At the r2SCAN+rVV10 level, Sr3P2O8(01-12) [R-3m]/SrO(100) [Fm-3m] shows an interfacial work of separation of 0.717 J/m2, a shortest nearest-neighbor distance across the interface of 2.43 Å and an interface dipole (ID) of 0.372 eV. At the r2SCAN+rVV10 level, AcH2(111) [Fm-3m]/CaAg(010) [Cmcm] shows an interfacial work of separation of 0.831 J/m2, a shortest nearest-neighbor distance across the interface of 2.31 Å and a contact potential difference of -0.251 eV. At the r2SCAN+rVV10 level, WSe2(0001) [P63/mmc]/Sb2Te2Se(0001) [R-3m] shows an interfacial work of separation of 0.29 J/m2, a shortest nearest-neighbor distance across the interface of 3.66 Å and an interface dipole (ID) of -0.01 eV. At the r2SCAN+rVV10 level, Nb(110) deposited on Ta2C(01−12) shows an interfacial work of separation of 4.05 J/m2, a Wad (capped at 2γ_metal) of 4.05 J/m2, a contact angle (CA) of 50.7 ° and an equilibrium interface separation deq of 1.94 Å.